Computed values

A Mg interstitial (Mgᵢ) in n = 3 Ruddlesden–Popper Sr₄Ti₃O₁₀ was studied in DFT (r2SCAN), where its ΔV_rel(Mg_i) equals 11.4 Å³ and its change in total cell magnetisation on addition of one magnesium atom equals 0.65 μ_B.